r²SCAN run on largely disordered Zr3Os on amorphous Al2O3 with 4.5 O/nm² between them (remark: a learned potential made the glass) finished: vacuum work function of the electrode cleaved from the insulator = 3.503 eV
r²SCAN run on crystalline Ti3MoC4 on amorphous HfSiO4 with 7 O/nm² between them (remark: a learned potential made the glass) finished: vacuum work function of the electrode cleaved from the insulator = 5.190 eV
r²SCAN run on amorphous Al2O3–PtTl interface (remark: a learned potential made the glass) finished: vacuum work function of the electrode cleaved from the insulator = 3.808 eV, rigid work of separation = 0.307 J m-2
r²SCAN run on crystalline NbAlC2 on amorphous HfSiO4 (remark: a learned potential made the glass) finished: vacuum work function of the electrode cleaved from the insulator = 4.289 eV, rigid work of separation = 1.873 J m-2
r²SCAN run on amorphous ZrO2–Hf3In interface (remark: a learned potential made the glass) finished: vacuum work function of the electrode cleaved from the insulator = 3.590 eV, rigid work of separation = 3.339 J m-2
r²SCAN run on amorphous ZrO2–crystalline Ta3TiN4 interface, with 2 O/nm² at the interface (remark: a learned potential made the glass) finished: vacuum work function of the electrode cleaved from the insulator = 4.639 eV, rigid work of separation = 3.862 J m-2
r²SCAN run on amorphous HfO2–Ta3Au interface (remark: a learned potential made the glass) finished: vacuum work function of the electrode cleaved from the insulator = 4.113 eV, rigid work of separation = 2.367 J m-2
r²SCAN run on Zn3Rh on amorphous ZrO2 (remark: a learned potential made the glass) finished: vacuum work function of the electrode cleaved from the insulator = 4.01 eV, rigid work of separation = 1.30 J m-2